tetragonal YOF, antisite oxygen on the fluorine sublattice by r2SCAN with HSE06 band edges (remark: further charges may be stable) → 0–0 transition energy for electron capture starting from charge state 0 5.24 eV, structural relaxation energy after a defect of charge 0 captures an electron 1.45 eV, mean phonon energy ħω for electron capture at q = 0 45 meV, lower-bound Huang-Rhys factor for capture of an electron by the defect with charge 0 32.1, classical energy barrier to non-radiative electron capture by the defect in charge state 0 2.46 eV, emission maximum assuming radiative electron capture by a center of charge 0 3.78 eV
ZnTe in F-43m, O on Te's site by hybrid DFT (HSE06) → ZPL energy for hole capture by the -1 charge state 1.92 eV, Franck–Condon relaxation energy on hole trapping by the -1 charge state 0.18 eV, avg. phonon energy (h⁺ capture at q = -1) 20 meV, classical energy barrier for hole capture by multiphonon emission at charge -1 4.12 eV, E_em (radiative h⁺ capture, initial charge -1) 1.73 eV, PL FWHM (300 K, hole capture, initial charge -1) 0.23 eV
GaAs, zirconium incorporated on the gallium sublattice by r2SCAN with HSE06 band edges → ZPL energy for hole capture by the 0 charge state 1.05 eV, Franck–Condon relaxation energy on hole trapping by the 0 charge state 0.10 eV, E_em (radiative h⁺ capture, initial charge 0) 0.95 eV, PL FWHM (300 K, hole capture, initial charge 0) 0.17 eV
trigonal Na14Mg2Te9 in P-3, antimony incorporated on the tellurium sublattice, on the 6g position, fractional coordinates 0.05, 0.69, 0.66 by r2SCAN+rVV10 with HSE06 band edges → ZPL energy for hole capture by the -1 charge state 1.54 eV, Franck–Condon relaxation energy on hole trapping by the -1 charge state 0.45 eV, avg. phonon energy (h⁺ capture at q = -1) 24 meV, lower bound on the electron–phonon coupling strength (Huang–Rhys S) for hole capture at defect charge -1 18.7, classical energy barrier for hole capture by multiphonon emission at charge -1 0.66 eV, E_em (radiative h⁺ capture, initial charge -1) 1.09 eV
rhombohedral HgCdO2 in R-3m, fluorine incorporated on the oxygen sublattice by r2SCAN with HSE06 band edges (remark: further charges may be stable) → ZPL energy for hole capture by the 0 charge state 1.63 eV, avg. phonon energy (h⁺ capture at q = 0) 46 meV
ternary skutterudite Ge3Ir2S3, fluorine incorporated on the sulfur sublattice, 18f (0.03, 0.19, 0.83) by r2SCAN with HSE06 band edges (remark: further charges may be stable) → ZPL energy for hole capture by the -1 charge state 0.82 eV, Franck–Condon relaxation energy on hole trapping by the -1 charge state 0.42 eV, avg. phonon energy (h⁺ capture at q = -1) 17 meV, lower bound on the electron–phonon coupling strength (Huang–Rhys S) for hole capture at defect charge -1 24.5, classical energy barrier for hole capture by multiphonon emission at charge -1 0.09 eV, E_em (radiative h⁺ capture, initial charge -1) 0.40 eV
Sn3GeO8 in Immm, Al on Ge's site by r2SCAN with HSE06 band edges (remark: further charges may be stable) → 0–0 transition energy for electron capture starting from charge state 0 2.01 eV, structural relaxation energy after a defect of charge 0 captures an electron 1.04 eV, mean phonon energy ħω for electron capture at q = 0 56 meV, lower-bound Huang-Rhys factor for capture of an electron by the defect with charge 0 18.6, classical energy barrier to non-radiative electron capture by the defect in charge state 0 0.23 eV, emission maximum assuming radiative electron capture by a center of charge 0 0.97 eV
SrCaTeSe in R3m, N on Te's site by r2SCAN+rVV10 with HSE06 band edges (remark: further charges may be stable) → 0–0 transition energy for electron capture starting from charge state 0 1.75 eV, structural relaxation energy after a defect of charge 0 captures an electron 0.68 eV, mean phonon energy ħω for electron capture at q = 0 20 meV, lower-bound Huang-Rhys factor for capture of an electron by the defect with charge 0 34.7, classical energy barrier to non-radiative electron capture by the defect in charge state 0 0.42 eV, emission maximum assuming radiative electron capture by a center of charge 0 1.07 eV
YAG (Y3Al5O12), copper incorporated on the yttrium sublattice by DD-RSH-CAM → ZPL energy for hole capture by the -2 charge state 5.98 eV, Franck–Condon relaxation energy on hole trapping by the -2 charge state 1.34 eV, avg. phonon energy (h⁺ capture at q = -2) 64 meV, classical energy barrier for hole capture by multiphonon emission at charge -2 4.01 eV, E_em (radiative h⁺ capture, initial charge -2) 4.64 eV, PL FWHM (300 K, hole capture, initial charge -2) 0.75 eV
cubic Hf3GeO8 in P-43m, aluminum incorporated on the hafnium sublattice by r2SCAN with HSE06 band edges → 0–0 transition energy for electron capture starting from charge state 0 4.76 eV, structural relaxation energy after a defect of charge 0 captures an electron 1.51 eV, mean phonon energy ħω for electron capture at q = 0 55 meV, lower-bound Huang-Rhys factor for capture of an electron by the defect with charge 0 27.7, classical energy barrier to non-radiative electron capture by the defect in charge state 0 1.75 eV, emission maximum assuming radiative electron capture by a center of charge 0 3.25 eV
orthorhombic TiGeO4 in Cmmm, oxygen self-interstitial by r2SCAN with HSE06 band edges (remark: further charges may be stable) → ZPL energy for hole capture by the -2 charge state 2.13 eV
monoclinic MgTi2O2(PO4)2 in P21/c, magnesium self-interstitial by r2SCAN with HSE06 band edges (remark: further charges may be stable) → ZPL energy for hole capture by the +1 charge state 3.41 eV, Franck–Condon relaxation energy on hole trapping by the +1 charge state 0.64 eV, avg. phonon energy (h⁺ capture at q = +1) 105 meV, lower bound on the electron–phonon coupling strength (Huang–Rhys S) for hole capture at defect charge +1 6.1, classical energy barrier for hole capture by multiphonon emission at charge +1 2.98 eV, E_em (radiative h⁺ capture, initial charge +1) 2.77 eV
calcite-type ScBO3, fluorine incorporated on the oxygen sublattice by r2SCAN with HSE06 band edges → ZPL energy for hole capture by the 0 charge state 5.32 eV, Franck–Condon relaxation energy on hole trapping by the 0 charge state 1.07 eV, avg. phonon energy (h⁺ capture at q = 0) 85 meV, lower bound on the electron–phonon coupling strength (Huang–Rhys S) for hole capture at defect charge 0 12.6, classical energy barrier for hole capture by multiphonon emission at charge 0 4.20 eV, E_em (radiative h⁺ capture, initial charge 0) 4.25 eV
monoclinic Tb3ONSe2 in C2/m, nitrogen vacancy defect by r2SCAN with HSE06 band edges (remark: further charges may be stable) → ZPL energy for hole capture by the +1 charge state 1.76 eV, Franck–Condon relaxation energy on hole trapping by the +1 charge state 0.37 eV, avg. phonon energy (h⁺ capture at q = +1) 31 meV, lower bound on the electron–phonon coupling strength (Huang–Rhys S) for hole capture at defect charge +1 12.3, classical energy barrier for hole capture by multiphonon emission at charge +1 1.29 eV, E_em (radiative h⁺ capture, initial charge +1) 1.39 eV
hexagonal Sr3GaN3 in P63/m, antisite strontium on the gallium sublattice by r2SCAN with HSE06 band edges → ZPL energy for hole capture by the -1 charge state 1.08 eV, Franck–Condon relaxation energy on hole trapping by the -1 charge state 0.32 eV, avg. phonon energy (h⁺ capture at q = -1) 36 meV, lower bound on the electron–phonon coupling strength (Huang–Rhys S) for hole capture at defect charge -1 9.1, classical energy barrier for hole capture by multiphonon emission at charge -1 0.44 eV, E_em (radiative h⁺ capture, initial charge -1) 0.75 eV
monoclinic PdP2O6 in C2/c, palladium vacancy defect by r2SCAN with HSE06 band edges (remark: The perfect crystal gains by a distortion that a defect or a carrier set off in another calculation, so it is probably unstable at 0 K, and these numbers are for the undistorted form) → 0–0 transition energy for electron capture starting from charge state -1 2.00 eV, structural relaxation energy after a defect of charge -1 captures an electron 1.06 eV, mean phonon energy ħω for electron capture at q = -1 106 meV, classical energy barrier to non-radiative electron capture by the defect in charge state -1 0.21 eV, emission maximum assuming radiative electron capture by a center of charge -1 0.94 eV, PL FWHM (300 K, electron capture, initial charge -1) 0.80 eV
trigonal BaAg2MgV2O8 in P-3, potassium incorporated on the barium sublattice by r2SCAN with HSE06 band edges (remark: further charges may be stable) → 0–0 transition energy for electron capture starting from charge state 0 3.53 eV, structural relaxation energy after a defect of charge 0 captures an electron 1.04 eV, mean phonon energy ħω for electron capture at q = 0 52 meV, classical energy barrier to non-radiative electron capture by the defect in charge state 0 1.49 eV, emission maximum assuming radiative electron capture by a center of charge 0 2.49 eV, PL FWHM (300 K, electron capture, initial charge 0) 0.63 eV
chalcopyrite CdSnP2, antisite phosphorus on the cadmium sublattice by r2SCAN+rVV10 with HSE06 band edges → 0–0 transition energy for electron capture starting from charge state +2 0.93 eV, structural relaxation energy after a defect of charge +2 captures an electron 0.28 eV, mean phonon energy ħω for electron capture at q = +2 23 meV, lower-bound Huang-Rhys factor for capture of an electron by the defect with charge +2 12.2, classical energy barrier to non-radiative electron capture by the defect in charge state +2 0.38 eV, emission maximum assuming radiative electron capture by a center of charge +2 0.65 eV
orthorhombic MgBeO2 in Pna21, beryllium self-interstitial by r2SCAN with HSE06 band edges (remark: further charges may be stable) → ZPL energy for hole capture by the +1 charge state 5.41 eV, Franck–Condon relaxation energy on hole trapping by the +1 charge state 2.26 eV, avg. phonon energy (h⁺ capture at q = +1) 79 meV, lower bound on the electron–phonon coupling strength (Huang–Rhys S) for hole capture at defect charge +1 28.6, classical energy barrier for hole capture by multiphonon emission at charge +1 1.10 eV, E_em (radiative h⁺ capture, initial charge +1) 3.16 eV
orthorhombic Mg2SnS4 in Pnma, fluorine incorporated on the sulfur sublattice, 8d: 0.17, 0.5, 0.24 by r2SCAN with HSE06 band edges (remark: further charges may be stable) → ZPL energy for hole capture by the -1 charge state 1.85 eV, Franck–Condon relaxation energy on hole trapping by the -1 charge state 0.71 eV, avg. phonon energy (h⁺ capture at q = -1) 29 meV, lower bound on the electron–phonon coupling strength (Huang–Rhys S) for hole capture at defect charge -1 24.8, classical energy barrier for hole capture by multiphonon emission at charge -1 0.45 eV, E_em (radiative h⁺ capture, initial charge -1) 1.14 eV
monoclinic NaErO2 in C2/c, magnesium incorporated on the sodium sublattice, Wyckoff position 4e at (0, 0.82, 0.25) by r2SCAN with HSE06 band edges (remark: further charges may be stable) → ZPL energy for hole capture by the 0 charge state 5.35 eV, Franck–Condon relaxation energy on hole trapping by the 0 charge state 0.89 eV, avg. phonon energy (h⁺ capture at q = 0) 52 meV, lower bound on the electron–phonon coupling strength (Huang–Rhys S) for hole capture at defect charge 0 16.9, classical energy barrier for hole capture by multiphonon emission at charge 0 5.63 eV, E_em (radiative h⁺ capture, initial charge 0) 4.46 eV
BN in P63/mmc, N on B's site by r2SCAN+rVV10 with HSE06 band edges (remark: further charges may be stable; The perfect crystal gains by a distortion that a defect or a carrier set off in another calculation, so it is probably unstable at 0 K, and these numbers are for the undistorted form) → 0–0 transition energy for electron capture starting from charge state +1 3.38 eV, structural relaxation energy after a defect of charge +1 captures an electron 1.02 eV, mean phonon energy ħω for electron capture at q = +1 77 meV, lower-bound Huang-Rhys factor for capture of an electron by the defect with charge +1 13.1, classical energy barrier to non-radiative electron capture by the defect in charge state +1 1.37 eV, emission maximum assuming radiative electron capture by a center of charge +1 2.36 eV
CaGeO3 wollastonite in P-1, interstitial O by r2SCAN with HSE06 band edges → 0–0 transition energy for electron capture starting from charge state -1 2.96 eV, structural relaxation energy after a defect of charge -1 captures an electron 1.49 eV, mean phonon energy ħω for electron capture at q = -1 59 meV, lower-bound Huang-Rhys factor for capture of an electron by the defect with charge -1 25.2, classical energy barrier to non-radiative electron capture by the defect in charge state -1 0.36 eV, emission maximum assuming radiative electron capture by a center of charge -1 1.47 eV
Rb2Te3 in Pnma, F on Te's site, site 4c at 0.24 0.25 0.78 by r2SCAN+rVV10 with HSE06 band edges → 0–0 transition energy for electron capture starting from charge state 0 0.72 eV, structural relaxation energy after a defect of charge 0 captures an electron 0.35 eV, mean phonon energy ħω for electron capture at q = 0 12 meV, lower-bound Huang-Rhys factor for capture of an electron by the defect with charge 0 29.4, classical energy barrier to non-radiative electron capture by the defect in charge state 0 0.10 eV, emission maximum assuming radiative electron capture by a center of charge 0 0.37 eV
CsKZrS3 in C2/c, K vacancy by r2SCAN+rVV10 with HSE06 band edges (remark: further charges may be stable) → 0–0 transition energy for electron capture starting from charge state 0 2.20 eV, structural relaxation energy after a defect of charge 0 captures an electron 0.90 eV, mean phonon energy ħω for electron capture at q = 0 27 meV, lower-bound Huang-Rhys factor for capture of an electron by the defect with charge 0 32.9, classical energy barrier to non-radiative electron capture by the defect in charge state 0 0.46 eV, emission maximum assuming radiative electron capture by a center of charge 0 1.29 eV
tetragonal CaZrV2O8 in I-4m2, calcium vacancy defect by r2SCAN with HSE06 band edges (remark: further charges may be stable) → 0–0 transition energy for electron capture starting from charge state +3 2.75 eV, structural relaxation energy after a defect of charge +3 captures an electron 1.93 eV, mean phonon energy ħω for electron capture at q = +3 44 meV, classical energy barrier to non-radiative electron capture by the defect in charge state +3 0.09 eV, emission maximum assuming radiative electron capture by a center of charge +3 0.82 eV, PL FWHM (300 K, electron capture, initial charge +3) 0.82 eV
tetragonal Ba2GeSb4S10 in P42/mbc, sulfur vacancy defect, Wyckoff site 16i, x = 0.02, y = 0.32, z = 0.13 by r2SCAN+rVV10 with HSE06 band edges (remark: further charges may be stable) → 0–0 transition energy for electron capture starting from charge state +2 1.18 eV, structural relaxation energy after a defect of charge +2 captures an electron 0.66 eV, mean phonon energy ħω for electron capture at q = +2 21 meV, lower-bound Huang-Rhys factor for capture of an electron by the defect with charge +2 31.0, classical energy barrier to non-radiative electron capture by the defect in charge state +2 0.10 eV, emission maximum assuming radiative electron capture by a center of charge +2 0.52 eV
tetragonal ZnGa2Se4 in P-42m, zinc vacancy defect by r2SCAN with HSE06 band edges → 0–0 transition energy for electron capture starting from charge state -1 0.74 eV, structural relaxation energy after a defect of charge -1 captures an electron 0.51 eV, mean phonon energy ħω for electron capture at q = -1 21 meV, lower-bound Huang-Rhys factor for capture of an electron by the defect with charge -1 24.1, classical energy barrier to non-radiative electron capture by the defect in charge state -1 0.03 eV
monoclinic Sr2ZnSbP in P21/m, carbon incorporated on the phosphorus sublattice by r2SCAN+rVV10 with HSE06 band edges → 0–0 transition energy for electron capture starting from charge state 0 0.61 eV, structural relaxation energy after a defect of charge 0 captures an electron 0.32 eV, mean phonon energy ħω for electron capture at q = 0 21 meV, lower-bound Huang-Rhys factor for capture of an electron by the defect with charge 0 15.2, classical energy barrier to non-radiative electron capture by the defect in charge state 0 0.06 eV
zinc-blende GeSi, cobalt incorporated on the germanium sublattice by r2SCAN with HSE06 band edges → 0–0 transition energy for electron capture starting from charge state 0 0.65 eV, structural relaxation energy after a defect of charge 0 captures an electron 0.29 eV, mean phonon energy ħω for electron capture at q = 0 27 meV, lower-bound Huang-Rhys factor for capture of an electron by the defect with charge 0 10.8, classical energy barrier to non-radiative electron capture by the defect in charge state 0 0.11 eV, emission maximum assuming radiative electron capture by a center of charge 0 0.36 eV
wurtzite GaSb, antisite antimony on the gallium sublattice by r2SCAN+rVV10 with HSE06 band edges (remark: further charges may be stable) → 0–0 transition energy for electron capture starting from charge state +1 0.40 eV, structural relaxation energy after a defect of charge +1 captures an electron 0.20 eV
orthorhombic Cs2O2 in Immm, cesium vacancy defect by r2SCAN+rVV10 with HSE06 band edges (remark: further charges may be stable) → 0–0 transition energy for electron capture starting from charge state 0 1.94 eV, structural relaxation energy after a defect of charge 0 captures an electron 0.80 eV, mean phonon energy ħω for electron capture at q = 0 89 meV, classical energy barrier to non-radiative electron capture by the defect in charge state 0 0.41 eV, emission maximum assuming radiative electron capture by a center of charge 0 1.15 eV, PL FWHM (300 K, electron capture, initial charge 0) 0.65 eV